- SbTe3 [No. 166]: r2SCAN+rVV10 cell volume (hexagonal axes) 797.0 Å³, number of formula units Z 6, volume per atom 33.21 Å³
- CdZnSnO4 [No. 51]: DFT-PBE cell volume (14 atoms) 186.1 Å³
- TaTiO4 [Cmmm]: revPBE cell volume 139.0 Å³, number of formula units Z 2, volume per atom 11.58 Å³
- NbAl8 [No. 139]: HISS+SOC cell volume 290.5 Å³, number of formula units Z 2, volume per atom 16.14 Å³